Computed values

CeCoGe (P4/nmm) by DFT (r2SCAN) => volume of the conventional unit cell 117.5 Å³, number of formula units Z 2
La₃Sn (Pm3̄m) by DFT (PBE) => unit cell volume (4 atoms) 128.4 Å³